First-principles data

cubic ordered Nb0.5Ta0.5Mo in Fm-3m, no. 225, using the NbWMo2 cell parameters by r²SCAN => electron-phonon coupling strength λ 0.266, average distance an electron travels between collisions at 300 K 16.93 nm